Simulation summary

formula & symmetry & method & result \\
\hline
La2Ni3PtSn4 intermetallic & P-4m2, tetragonal & r²SCAN & Ni–Sn nearest-neighbor distance 2.51 angstrom; Pt–Sn nearest-neighbor distance 2.64 angstrom; La–Ni nearest-neighbor distance 3.37 angstrom \\
strontium zinc plutonium oxide (SrZnPuO5) & C2/c, monoclinic & r2SCAN+U & Zn–O nearest-neighbor distance 1.93 angstrom; Pu–O nearest-neighbor distance 1.98 angstrom; Sr–O nearest-neighbor distance 2.45 angstrom \\
Pd5ZnP & P4/mmm & r²SCAN & Pd–P nearest-neighbor distance 2.40 angstrom; Pd–Zn nearest-neighbor distance 2.75 angstrom \\
C12H9BrN2 & P-1, triclinic & r2SCAN+rVV10 & H–N nearest-neighbor distance 1.06 angstrom; C–H nearest-neighbor distance 1.08 angstrom; C–N nearest-neighbor distance 1.33 angstrom; H–Br nearest-neighbor distance 2.12 angstrom \\
radium cerium oxide (Ra4Ce3O10) & I4/mmm, tetragonal & r²SCAN & Ce–O nearest-neighbor distance 2.23 angstrom; Ra–O nearest-neighbor distance 2.67 angstrom \\
MgIn & R-3m & r²SCAN & Mg–In nearest-neighbor distance 3.07 angstrom \\
potassium manganese gold sulfide (K2MnAuS4) & Fddd, orthorhombic & r2SCAN+rVV10 & Mn–S nearest-neighbor distance 2.16 angstrom; Au–S nearest-neighbor distance 2.45 angstrom; K–S nearest-neighbor distance 3.24 angstrom \\
sodium yttrium rhodium oxide (Na2YRhO4) & P2/m, monoclinic & r²SCAN & Rh–O nearest-neighbor distance 2.12 angstrom; Y–O nearest-neighbor distance 2.24 angstrom; Na–O nearest-neighbor distance 2.33 angstrom \\
Ca2Ag3InSn4 intermetallic & P-4m2, tetragonal & r²SCAN & Ag–Sn nearest-neighbor distance 2.66 angstrom; In–Sn nearest-neighbor distance 2.88 angstrom; Ca–Ag nearest-neighbor distance 3.42 angstrom \\
Ga10 Ge1 O20 Pb3 & C2/m, monoclinic & r²SCAN & Ga–O nearest-neighbor distance 1.83 angstrom; Ge–O nearest-neighbor distance 1.90 angstrom; Pb–O nearest-neighbor distance 2.35 angstrom \\
Ti3Au2Zn4 intermetallic & C2/m, monoclinic & r²SCAN & shortest Zn–Zn distance 2.44 angstrom; Au–Zn nearest-neighbor distance 2.55 angstrom; Ti–Zn nearest-neighbor distance 2.82 angstrom; shortest Ti–Ti distance 2.86 angstrom \\
europium ytterbium indium sulfide (EuYbInS4) & Pnma, orthorhombic & r2SCAN+rVV10 & In–S nearest-neighbor distance 2.42 angstrom; Yb–S nearest-neighbor distance 2.74 angstrom; Eu–S nearest-neighbor distance 2.84 angstrom \\
H3 La3 O8 V1 & P2_1/m, monoclinic & r2SCAN+U & O–H nearest-neighbor distance 0.96 angstrom; V–O nearest-neighbor distance 1.70 angstrom; La–O nearest-neighbor distance 2.38 angstrom \\
Ac2HgPuO8 & P2/m & r²SCAN & Hg–O nearest-neighbor distance 1.97 angstrom; Pu–O nearest-neighbor distance 1.97 angstrom; Ac–O nearest-neighbor distance 2.45 angstrom \\
Ba2MgB2S6 & C2/m & r²SCAN & B–S nearest-neighbor distance 1.81 angstrom; Mg–S nearest-neighbor distance 2.57 angstrom; Ba–S nearest-neighbor distance 3.25 angstrom \\
yttrium tantalum carbide (YTa4C4) & I4/m, tetragonal & r²SCAN & Ta–C nearest-neighbor distance 2.12 angstrom; Y–C nearest-neighbor distance 2.41 angstrom \\
strontium bismuth oxide (SrBi2O4) & I4_1, tetragonal & r²SCAN & Bi–O nearest-neighbor distance 2.10 angstrom; Sr–O nearest-neighbor distance 2.54 angstrom \\
Cs2AgCl7 & I4/mmm & r2SCAN+rVV10 & shortest Cl–Cl distance 2.29 angstrom; Ag–Cl nearest-neighbor distance 2.33 angstrom; Cs–Cl nearest-neighbor distance 3.75 angstrom \\
Fe3Ir2 & C2/m & r²SCAN & shortest Fe–Fe distance 2.56 angstrom; Fe–Ir nearest-neighbor distance 2.58 angstrom \\
MnF5 & Pbcm & r2SCAN+U+rVV10 & Mn–F nearest-neighbor distance 1.70 angstrom \\
thallium gallium telluride (Tl2Ga2Te3) & C2/m, monoclinic & r2SCAN+rVV10 & shortest Ga–Ga distance 2.43 angstrom; Ga–Te nearest-neighbor distance 2.67 angstrom; Tl–Te nearest-neighbor distance 3.39 angstrom \\
K2TlCu2Cl6 & C2/m & r2SCAN+U+rVV10 & Cu–Cl nearest-neighbor distance 2.19 angstrom; Tl–Cl nearest-neighbor distance 3.09 angstrom; K–Cl nearest-neighbor distance 3.12 angstrom \\
scandium manganese boride (ScMnB4) & Pbam, orthorhombic & r²SCAN & shortest B–B distance 1.71 angstrom; Mn–B nearest-neighbor distance 2.16 angstrom; Sc–B nearest-neighbor distance 2.47 angstrom \\
Na3Li3MgI8 & R-3m & r2SCAN+rVV10 & Mg–I nearest-neighbor distance 2.95 angstrom; Li–I nearest-neighbor distance 3.00 angstrom; Na–I nearest-neighbor distance 3.15 angstrom \\
barium rhodium tin arsenide (Ba2Rh6SnAs) & R-3, rhombohedral & r²SCAN & Rh–As nearest-neighbor distance 2.48 angstrom; Rh–Sn nearest-neighbor distance 2.71 angstrom; Ba–As nearest-neighbor distance 3.25 angstrom \\
cesium cerium sulfide (CsCeS3) & C2/m, monoclinic & r2SCAN+rVV10 & shortest S–S distance 2.05 angstrom; Ce–S nearest-neighbor distance 2.70 angstrom; Cs–S nearest-neighbor distance 3.37 angstrom \\
LaYScZn & P4mm & r²SCAN & Sc–Zn nearest-neighbor distance 2.91 angstrom; Y–Zn nearest-neighbor distance 3.12 angstrom; La–Sc nearest-neighbor distance 3.51 angstrom \\
Br4 Cs2 I2 Ta1 & I4/mmm, tetragonal & r2SCAN+rVV10 & Ta–Br nearest-neighbor distance 2.57 angstrom; Ta–I nearest-neighbor distance 2.81 angstrom; Cs–I nearest-neighbor distance 3.89 angstrom \\
C6H8Mn3O10P2 & P2_1/c, monoclinic & r2SCAN+rVV10 & H–C nearest-neighbor distance 1.09 angstrom; C–O nearest-neighbor distance 1.25 angstrom; P–O nearest-neighbor distance 1.53 angstrom; Mn–O nearest-neighbor distance 2.01 angstrom \\
Cs1 S2 Te1 & P2/c, monoclinic & r2SCAN+rVV10 & Te–S nearest-neighbor distance 2.33 angstrom; Cs–S nearest-neighbor distance 3.49 angstrom \\
magnesium hafnium zirconium nitride (Mg3Hf2ZrN6) & C2/m, monoclinic & r²SCAN & Hf–N nearest-neighbor distance 2.20 angstrom; Zr–N nearest-neighbor distance 2.22 angstrom; Mg–N nearest-neighbor distance 2.27 angstrom \\
Er2 O11 Te4 & C2/c, monoclinic & r²SCAN & Te–O nearest-neighbor distance 1.84 angstrom; Er–O nearest-neighbor distance 2.22 angstrom \\